## MgAs4 (P41212)
HSE06 + spin-orbit coupling results
intrinsic a-axis thermopower at 900 K: -157 μV/K

## SrSnS2 (strontium tin sulfide) (P21/c, #14)
r²SCAN + spin-orbit coupling results
S (undoped, 900 K): -66 μV/K